DFT results

According to r²SCAN with HSE06's edges, Sr2YTaO6 [P21/c] has an electron SBH on Al(001) (r2SCAN, HSE06-corrected band edges) of 1.14 eV and a r2SCAN hole SBH in contact with Al(001) using band edges from HSE06 of 4.36 eV.

At the r²SCAN+U level, ZnVO$_3$ [#2] shows an electron effective mass m* of 3.10 m0.

According to hybrid DFT (HSE06), interstitially incorporated Na at the SiO$_2$/Si(110) boundary, graded interface structure (incorporated dose: 1.59x10^14 at/cm2) (remark: an idealized interface; this method failed its lab check) has an energy of segregation from the silicon interior to the interface of -2.31 eV.

At the r²SCAN+rVV10 level, the (100) surface plane of Ba$_2$HgS$_3$ [#62] (outermost layer Ba, subsurface S (out of HgS), Ba, S, Hg (out of HgS) and S) shows a surface energy per unit area of 0.8 J m⁻².

According to r²SCAN+D4, the (0001) surface plane of Bi$_3$Se$_4$ [#166] has a surface energy per unit area of 0.1 J m⁻².

According to r²SCAN+rVV10, In$_3$Te [#229] has a cell volume per atom of 29 Å3/atom.

At the r²SCAN+rVV10 level, RbGdCdS$_3$ [#63] shows a ΔE$_f$ of -1.6 eV per atom.

At the r²SCAN+U level, Sr$_3$Fe$_2$ZrO$_9$ [#164] shows an imaginary part of the interband dielectric function at 3 eV of 4.3 and an imaginary part of the interband dielectric function at 5 eV of 1.4.

At the r²SCAN+U shifted to the HSE06 gap level, CoPt$_3$O$_6$ [#65] shows a long-wavelength index of refraction of 3.03, a clamped-ion dielectric permittivity ε(∞) of 9.19, a refractive index at 589 nm of 2.95, a long-wavelength birefringence of 0.467, a birefringence at 589 nm of 0.472 and an energy at which direct absorption first reaches 1 per micrometre of 1.50 eV.

According to r²SCAN+U+rVV10 shifted to the HSE06 gap, FeF2·2H2O [C2/m] has an energy at which direct absorption first reaches 1 per micrometre of 6.48 eV, a calculated excess of the optical onset over the energy gap of 2.64 eV, an energy at which direct absorption first reaches 10 per micrometre of 7.50 eV, a linear absorption coefficient (direct transitions, 589 nm) of 0.00 per μm and an ideal solar cell efficiency for a 0.5 μm thick absorber with direct absorption only of 0.0 %.

According to r²SCAN+rVV10, the C40-structured TaSi$_2$(11$\bar{2}$1)/CuZn(110) interface has an ideal work of separation of 2.80 J m⁻², a metal–substrate work of adhesion W$_a$ (not exceeding 2σ_metal) of 2.80 J m⁻², a Young's contact angle of 43 ° and an interfacial separation of 1.82 angstrom.

According to DFT (r2SCAN), Ni5RhZn6 [Cmmm] has an imaginary part of the interband dielectric function at 3 eV of 7.1 and an imaginary part of the interband dielectric function at 5 eV of 8.7.

At the DFT (r2SCAN) level, Ta$_3$NbC$_4$ [#65] shows a cell volume per atom of 11 Å3/atom.

At the HSE12 level, AgCuZnSiSe$_4$ [#82] (biaxially strained by +1% in the (100) plane) shows a lowest optical phonon frequency at Γ (imaginary shown as negative) of 52.92 cm-1.

At the r²SCAN+rVV10 level, antiperovskite Ti$_3$InN(110) covered by β-Ta$_2$N(11$\bar{2}$$\bar{1}$) shows an ideal work of separation of 4.43 J m⁻², a minimum distance across the interface d$_{min}$ of 2.07 angstrom and a ΔΦ (Ta$_2$N relative to Ti$_3$InN) of 0.79 eV.

At the a fit to the RPA's screening (on r²SCAN's bands) level, CuAlSeS [#24] shows a reciprocal screening length of 1.25 Å⁻¹.

According to DFT (r2SCAN), Sr$_4$MgNb$_3$O$_{12}$ [#229] has a L* value of 39, an a* value of -1, a b* of -8 and a C*$_{ab}$ of 8.

At the rVV10 level, C$_2$H$_4$As$_4$ [#9] shows a density of 3.392 g/cm^3, an average nearest-neighbor distance of 1.567 angstrom, an a-axis lattice constant of 6.251 angstrom, a lattice parameter b of 15.11 angstrom, a lattice constant c of 6.842 angstrom and a β angle of the conventional unit cell of 96.75 °.

At the r²SCAN+U level, VPO$_4$ [#62] shows a band gap pressure coefficient of -32.8 meV/GPa, a calculated volumetric deformation potential of the energy gap of 2.19 eV, a calculated direct-gap volume deformation potential a$_V$ of 1.88 eV, a volume scaling exponent of the magnetic moment of 0.05 and a bulk modulus of elasticity of 66.9 GPa.

At the DFT (r2SCAN) level, Cu$_2$ZnGeSe$_2$S$_2$ [#31] shows a Fröhlich polaron constant α of conduction electrons of 0.178, a binding energy of the electron polaron of 5.6 meV, a polaron effective mass m*$_p$ (electron) of 0.14 m0, a hole Fröhlich parameter α$_h$ of 0.378, a hole-polaron binding energy E$_b$ of 12 meV and an average ħω_LO of 31 meV.

At the DFT (r2SCAN) level, Cs2CoMnS4 [Fddd] shows a magnetic transition temperature from mean-field theory (MFT) of 2320 K, a Weiss temperature θ$_W$ of -2850 K and a spin wave (SW) bandwidth W$_{SW}$ of 331 meV.

According to DFT (r2SCAN), In$_6$WO$_{12}$ [#148] has an orientation-averaged linear expansion coefficient α(300 K) of 6.9 ppm/°C, an average linear CTE (300–1000 K) of 8.2 ppm/°C, a full-QHA average linear expansion coefficient α at 300 K of 7.1 ppm/°C, a mean Gruneisen coefficient γ(300 K) of 1.35, a (∂P/∂T)_V at 300 K of 3.5 MPa/K and a ZPE-induced relative change in equilibrium volume of 0.63 % of volume.

At the DFT (r2SCAN) level, YMg4Ag [Pmma] shows a Bader partial charge averaged over Y sites of 1.30 e, a Bader partial charge averaged over Mg sites of 0.68 e and a Bader partial charge averaged over Ag sites of -3.68 e.

According to DFT (r2SCAN), Zr$_2$TaMn [#99] has a cell volume per atom of 18 Å3/atom.

At the r²SCAN + SOC level, Rb$_2$AgInAs$_2$ [#72] shows a spin splitting ΔE$_{VB}$ of 0.00 meV, an α (VB spin splitting) of 0.00 eV Å, a conduction-band spin splitting Δ$_c$ of 0.00 meV and a coefficient α of the linear-in-k spin splitting in the conduction band of 0.00 eV Å.

At the DFT (r2SCAN) level, Sr$_4$PdPt$_3$As$_4$ [#5] shows a cell volume per atom of 23 Å3/atom.

According to r²SCAN + SOC, hole carriers in PbZrO$_3$ [#99] has a thermoelectric power (TEP) at 900 K with doping of 1e+18 per cubic centimetre of 679 μV K⁻¹, a thermoelectric power (TEP) at 900 K with doping of 1e+19 per cubic centimetre of 481 μV K⁻¹, a thermoelectric power (TEP) at 900 K with doping of 1e+20 per cubic centimetre of 290 μV K⁻¹ and a thermoelectric power (TEP) at 900 K with doping of 1e+21 per cubic centimetre of 147 μV K⁻¹.

At the DFT (r2SCAN) level, Ti5Si3 on InGaP2(110) shows an interface energy per unit area of 0.22 J m⁻².

According to r²SCAN+rVV10, C$_{18}$H$_{17}$Cl$_2$NO$_5$ [#1] has a band gap pressure coefficient of -218 meV/GPa, a calculated volumetric deformation potential of the energy gap of 2.49 eV, a calculated direct-gap volume deformation potential a$_V$ of 2.49 eV and a bulk modulus of elasticity of 11.4 GPa.

At the DFT (r2SCAN) level, SrAgAl2Si [Imm2] shows an energy width ΔE of the hyperbolic window of 0.12 eV and a mean imaginary part of the interband dielectric function from 800 to 2500 nm of 16.

According to DFT (r2SCAN), ZnGa$_3$Al$_4$ [#53] has a reflectivity (450 nm) of 92 %, a reflectivity (550 nm) of 92 %, a reflectivity (633 nm) of 92 % and a reflectivity (650 nm) of 92 %.

According to DFT (r2SCAN), MgHg$_3$S$_2$Se$_2$ [#166] (using the MgPb$_3$S$_2$Se$_2$ cell parameters) has a mean density of states in a window of roughly ±0.2 eV centred on E$_F$ of 0.467 states/eV per atom.